According to r2SCAN, orthorhombic Mg₂Pt₄In₃ in Cmce has a distance to the convex hull of 153 meV/atom, an atomization energy per atom of 4.30 eV/atom, a density of states at the Fermi level of 0.31 per eV per atom, an unrenormalized Sommerfeld coefficient γ_0 of 6.57 mJ/(mol K²), a mass density of 11.28 g/cm^3 and a formation enthalpy with spin-orbit coupling of -0.564 eV/atom.
At the r2SCAN level, orthorhombic MgAuZn₂ in Cmcm shows a distance to the convex hull of 41 meV/atom, an atomization energy per atom of 2.29 eV/atom, a density of states at the Fermi level of 0.30 per eV per atom, an unrenormalized Sommerfeld coefficient γ_0 of 2.84 mJ/(mol K²), a mass density of 8.41 g/cm^3 and a formation enthalpy with spin-orbit coupling of -0.290 eV/atom.